Simulation summary

[r²SCAN] CrAgAl₂ in P4mm, tetragonal: volume = 15.5 A^3/atom